SnPd2Ni2Si (P4mm) | r²SCAN | field gradient Vzz (Ni) 2.55 ×10²¹ V/m² | field gradient's asymmetry (Ni) 0.89 | quadrupole coupling size (Ni) 10.0 MHz | highest NQR line (Ni) 5.62 MHz | field gradient Vzz (Sn) -7.66 ×10²¹ V/m² | field gradient's asymmetry (Sn) 0.00
Zn3Rh2Mg2 (C2/m) | r²SCAN | field gradient Vzz (Mg) 0.34 ×10²¹ V/m² | field gradient's asymmetry (Mg) 0.31 | quadrupole coupling size (Mg) 1.64 MHz | highest NQR line (Mg) 0.484 MHz | field gradient Vzz (Rh) -1.33 ×10²¹ V/m² | field gradient's asymmetry (Rh) 0.10